{"compound": "K2PbPBr", "space_group": "Cmmm", "method": "DFT (LDA)", "cell volume [Å³]": 321.5, "number of atoms in the cell": 10, "volume per atom [Å³]": 32.15}
{"compound": "MnFeIn2O6", "space_group": "No. 187", "method": "r2SCAN+U", "unit cell volume [Å³]": 117.2, "number of atoms in the cell": 10, "volume per atom [Å³]": 11.72}